LiMgPtAs (space group F$\bar{4}$3m, No. 216) by DFT-PBEsol (remark: without LO-TO splitting) -> top optical phonon 339 cm-1
Sc2Mo (space group C2/m) by DFT-r2SCAN -> nearest neighbours (Mo–Mo) 2.50 Å, nearest neighbours (Sc–Mo) 2.91 Å
Ta6Zn7 (space group R-3m), neutral Ta vacancy, site 6c at 0 0 0.35, Ta-rich by DFT-r2SCAN -> defect formation energy 2.8 eV
Pm$\bar{3}$m YPt$_3$(100) on top of I4/mmm bismuth oxyselenide (101) by r2SCAN+rVV10 -> shortest distance across 2.49 Å
wurtzite aluminum nitride (space group P6$_3$mc, No. 186), (Ga$_{\mathrm{Al}}$–Si$_{\mathrm{Al}}$) defect complex by PBE0 -> binding energy (positive if they attract) (Ga_Al(0) + Si_Al(+1) → Ga_Al–Si_Al(+1)) 0.03 eV, binding energy (positive if they attract) (Ga_Al(0) + Si_Al(-1) → Ga_Al–Si_Al(-1)) 0.26 eV
P$\bar{3}$m1 magnesium chloride (0001)/I$\bar{4}$2d silver indium selenide (101) junction by r2SCAN+rVV10 with HSE06 band edges -> valence offset (film less substrate) -3.18 eV, conduction offset (film less substrate) 2.94 eV
NbAg$_2$Cu (space group P4/mmm, No. 123) by PBEsol+SOC -> largest spin moment on one atom 0.000 μB
D022 TaPd3 (space group I4/mmm) by DFT-HSE06 -> density of states within about 0.2 eV of the Fermi level 0.269 states/eV per atom, mean Fermi velocity 6.895 10⁵ m/s, shear modulus (Hill average) 95.40 GPa, Young's modulus (Hill average) 251.6 GPa, elastic constant C11 310.3 GPa, elastic constant C12 210.4 GPa
Rb$_4$La$_4$Ta$_7$TcO$_{28}$ (space group Cm, No. 8) by r2SCANh -> net moment 0.0 μB/atom
BeSnN$_2$ (space group Pna2$_1$, No. 33) by DFT-r2SCAN (remark: signs depend on the cell's orientation) -> electrons' part of the Pockels coefficient (r33) 0.02 pm/V, electrons' part of the Pockels coefficient (r13) 0.18 pm/V, electrons' part of the Pockels coefficient (r51) 0.17 pm/V, electrons' part of the Pockels coefficient (r23) -0.33 pm/V, electrons' part of the Pockels coefficient (r42) -0.31 pm/V
ZnHfO$_3$ (space group R$\bar{3}$c, No. 167) by DFT-r2SCAN -> bulk over shear modulus 2.28, longitudinal sound speed 6.27 km/s, transverse sound speed 3.30 km/s, mean sound speed 3.69 km/s, Debye temperature 483 K, minimum lattice thermal conductivity 1.4 W/(m K)
zinc telluride (space group F$\bar{4}$3m, No. 216), at 300 K by r2SCAN+rVV10 -> frequency below which heat is carried (50%) 33 cm-1, frequency below which heat is carried (90%) 77 cm-1
Zr$_2$Co$_6$B (space group Fm$\bar{3}$m, No. 225) by DFT-r2SCAN -> bulk modulus 210 GPa
La2BiO5 (space group C2) by DFT-r2SCAN -> volume 17 Å³/atom
TiCu$_3$Au$_4$ (space group Pmma, No. 51) by DFT-r2SCAN -> mean Bader charge (Ti) 1.59 e, mean Bader charge (Cu) 0.28 e, mean Bader charge (Au) -0.61 e
YSc$_3$Zn$_4$ (space group P4/mmm, No. 123) by DFT-r2SCAN -> shear modulus 45.8 GPa, Young's modulus 115 GPa, Poisson ratio 0.25, density 5.16 g/cm³, hydrostatic bulk modulus 77.2 GPa, universal anisotropy index 0.97